ringwoodite (magnesium orthosilicate), (310) slab by DFT-r2SCAN => surface formation energy 1.81 J/m²
CaMg2Zn3 (P63/mmc) by DFT-r2SCAN => shear modulus 26.0 GPa, E 66.1 GPa, Poisson's ratio ν 0.27, ρ 3.95 g cm⁻³, K 47.3 GPa, universal anisotropic index 0.08
BaAgTeCl (P4/nmm, #129) by r2SCAN+rVV10 => tellurium electric field gradient (Vzz) -3.56 ×10²¹ V/m², ηQ(Te) 0.00, chlorine electric field gradient (Vzz) 3.39 ×10²¹ V/m², ηQ(Cl) 0.00, unsigned quadrupole coupling constant (QCC) of Cl 6.71 MHz, highest zero-field quadrupole resonance frequency of the Cl nuclei 3.35 MHz
K2Mo3As4O20 (C2/c, #15) by DFT-r2SCAN => electron occupation of the 3p subshell per potassium atom 6.0, centre of gravity of the occupied K 3p states with respect to the top of the valence band -10.47 eV, electron occupation of the 4d subshell per molybdenum atom 3.4, centre of gravity of the occupied Mo 4d states with respect to the top of the valence band -3.64 eV, electron occupation of the 4s subshell per arsenic atom 0.5, centre of gravity of the occupied As 4s states with respect to the top of the valence band -8.80 eV
In2Bi(0001) surface (P6_3/mmc, #194), terminated by InBi over In by r2SCAN+rVV10 => work function 4.25 eV
CuSbS3 (R-3), interstitial H, in the growth that favours it most by r2SCAN+rVV10 with HSE06 band edges (remark: further charges may be stable) => formation energy (charge +1, Fermi level at VBM) 0.10 eV
P42/n Hf3Ge(100) on R-3 La4Ti3O12(10-14) by r2SCAN+rVV10 (remark: this method failed a lab check: work of separation) => work of interfacial separation 2.33 J/m²
VAt2Cl (Cmcm, #63) by DFT-HSE06 => calculated Eg^dir 0.78 eV